Calculated properties

We ran r2SCAN on MoSiC2 (P6_3mc, #186) and found that its density of states within about 0.2 eV of the Fermi level is 0.311 states/eV per atom.
When HfMoCAs (P3m1, #156) is calculated with PBE, the density of states within about 0.2 eV of the Fermi level is 0.468 states/eV per atom and the mean Fermi velocity is 3.311 10⁵ m/s.
We ran PBE on ZrMoN2 (P-6m2, #187) and found that its density of states within about 0.2 eV of the Fermi level is 0.517 states/eV per atom and its mean Fermi velocity is 2.583 10⁵ m/s.
We ran rev-vdW-DF2 on a freestanding sheet of B2CTe (180°-twisted bilayer, B-on-B stacking) and found that its density of states within about 0.2 eV of the Fermi level is 0.216 states/eV per atom and its binding energy of the two layers is 0.627 J/m².